DFT results

Ho(OH)2Br in P2_1/m / HSE06+D3 / unit cell volume (12 atoms) 145.2 Å³
PtAu5In4 in P3m1 / PBE / unit cell volume (10 atoms) 214.9 Å³
VPd6Au in P4/mmm / r2SCAN / unit cell volume 119.8 Å³ / number of atoms in the cell 8
NaMnO2 (sodium manganese dioxide) in P2_1/c / r2SCAN / unit cell volume 84.40 Å³ / number of formula units Z 2 / volume per atom 10.55 Å³
fluorite-type Al2Cu / r2SCAN / unit cell volume (Z = 4) 188.6 Å³
stannite-type copper zinc silicon sulfide / r2SCAN / unit cell volume 286.2 Å³ / number of formula units Z 2
YLuN2 in P-3m1 / HSE06 / unit cell volume (12 atoms) 168.4 Å³ / volume per atom 14.03 Å³
Y2Zn2Se in R-3m / r2SCAN / unit cell volume (hexagonal axes, Z = 3) 331.8 Å³